First-principles data

In experiments on the interface of GaN with HfO2, the valence band offset is 0.3 eV (in size) and the conduction band offset is 1.7 eV (HfO2's edge is the higher, ALD HfO2, XPS). Calculations on hexagonal GaN(11-20) grown on HfO2(011) [Pbca] with r2SCAN+rVV10 with HSE06 band edges yield a ΔE_v (GaN relative to HfO2) of 1.68 eV and a ΔE_c (GaN relative to HfO2) of -1.13 eV.

With r2SCAN+rVV10 with HSE06 band edges, we obtain for P42/mnm GeO2(100) on F-43m GaN(100) a ΔE_v (GeO2 relative to GaN) of -1.33 eV and a ΔE_c (GeO2 relative to GaN) of -0.589 eV.